| Formula | Space group | Case | Theory | Result |
|---|---|---|---|---|
| Mg2Ir5SnB2 | P4/mbm | - | r2SCAN meta-GGA | reflectance at a wavelength of 450 nm 45 %; reflectance at a wavelength of 550 nm 48 %; reflectance at a wavelength of 633 nm 46 %; reflectance at a wavelength of 650 nm 47 % |
| SrAu3In4 | P4/mmm | - | r2SCAN meta-GGA | Vzz at the Sr nucleus 4.87 ×10²¹ V/m²; Sr quadrupolar asymmetry parameter ηQ 0.00; magnitude of e²qQ/h at the Sr site 35.9 MHz; highest ν_NQR(Sr) 5.99 MHz; Vzz at the In nucleus 2.20 ×10²¹ V/m²; In quadrupolar asymmetry parameter ηQ 0.69 |
| Ga3AlPAs3 | P3m1 | +2% biaxial strain in the (0001) plane | HSE06 hybrid DFT | volume 23 A^3/atom |
| Ca8Pt2Bi | C2/m | - | r2SCAN meta-GGA | nearest-neighbour Ca–Pt distance 2.97 Å; nearest-neighbour Ca–Bi distance 3.33 Å |